Computed values

Ca10(AsO4)6Se [P-3] by r2SCAN => conventional cell volume 575.6 Å³, number of atoms in the cell 41
LaNi2Cu3 [P6/mmm] by r2SCAN => conventional cell volume (Z = 1) 87.90 Å³
SrCaPd2Ga2 [P-3m1] by MACE-MPA-0 (machine-learned potential) => conventional cell volume 139.1 Å³, number of formula units Z 1
CrMn6Ge6 [P6/mmm] by r2SCAN => conventional cell volume 183.0 Å³, number of formula units Z 1
Ga5N2PSbAs [Cm] by HSE06 => conventional cell volume (Z = 2) 360.8 Å³
LaSc2Ga3 [P4/mmm] by r2SCAN => conventional cell volume 126.7 Å³, number of atoms in the cell 6, volume per atom 21.11 Å³
InAlTe2 [R3m] by r2SCAN => conventional cell volume (hexagonal axes, 12 atoms) 344.4 Å³
Ba4HfO6 [R-3c] by r2SCAN => conventional cell volume (hexagonal axes, 66 atoms) 1207 Å³
B1 rubidium chloride by PET-OMAD-S (machine-learned potential) => conventional cell volume 280.1 Å³, number of formula units Z 4, volume per atom 35.01 Å³
NbZr2N3 [P-3m1] by PBE => conventional cell volume (6 atoms) 69.41 Å³, volume per atom 11.57 Å³
Sr2InN [Cmcm] by r²SCAN+rVV10 => conventional cell volume 410.1 Å³, number of formula units Z 4, volume per atom 25.63 Å³
spinel cadmium ferrite by r2SCAN => conventional cell volume (56 atoms) 660.8 Å³
Y2Cu3 [Cmcm] by r2SCAN => conventional cell volume (20 atoms) 392.4 Å³
Rb2BaHfSi2O8 [P-3m1] by HSE06 => conventional cell volume (14 atoms) 208.6 Å³
PbBiVO5 [P-1] by r2SCAN => conventional cell volume (16 atoms) 258.6 Å³
ZrTiC [R3m] by SevenNet-l3i5 (machine-learned potential) => conventional cell volume (hexagonal axes) 140.2 Å³, number of formula units Z 3, volume per atom 15.57 Å³
carbon dioxide-III [Cmce] by PET-OMAD-S+D3(BJ) (machine-learned potential) => conventional cell volume (Z = 4) 178.5 Å³
Sc2Al [P63/mmc] by MACE-MPA-0 (machine-learned potential) => conventional cell volume 127.5 Å³, number of formula units Z 2
Cu3GeS4 [I-42m] by r2SCAN => conventional cell volume (16 atoms) 287.8 Å³, volume per atom 17.99 Å³
AlCo3Ag [R3m] by BEEF-vdW => conventional cell volume (hexagonal axes) 197.4 Å³, number of atoms in the cell 15
InS [C2/m] by rev-vdW-DF2 => conventional cell volume (Z = 4) 214.2 Å³
HfTiO2S2 [Cmmm] by PBE => conventional cell volume 187.9 Å³, number of atoms in the cell 12
AuCu2In [P-3m1] by LDA => conventional cell volume 60.75 Å³, number of formula units Z 1
Ni2Sc2O5 [P-1] by r²SCAN+U => conventional cell volume (54 atoms) 580.5 Å³, volume per atom 10.75 Å³